Computed values

As1 Mg1 P1 Sn1 (space group Cc, #9); HSE; conventional cell volume 418.7 Å³; number of atoms in the cell 16; volume per atom 26.17 Å³
Br3 Cd2 Cl1 O4 Pb4 (space group P1, #1); rVV10; conventional cell volume 327.4 Å³; number of formula units Z 1
Ag1 Se2 Tm1 (space group P2$_{1}$2$_{1}$2$_{1}$, #19); GGA-PBEsol; conventional cell volume (Z = 4) 374.1 Å³
Sr6CdHf(BO3)6 (space group R-3); r2SCANh; conventional cell volume (hexagonal axes) 1202 Å³; number of atoms in the cell 96
Na5AgO4 (space group Cmcm); GGA-PBE; conventional cell volume 636.0 Å³; number of atoms in the cell 40
Pt2 Sc3 (space group P$\bar{3}$m1, #164); AM05; conventional cell volume 99.08 Å³; number of atoms in the cell 5
Pt5 Rh1 (space group C2/m, #12); PET-MAD-S 1.6 (machine-learned potential); conventional cell volume (12 atoms) 181.6 Å³
H1 Np1 S1 (space group P$\bar{6}$m2, #187); r²SCAN; conventional cell volume (3 atoms) 49.80 Å³; volume per atom 16.60 Å³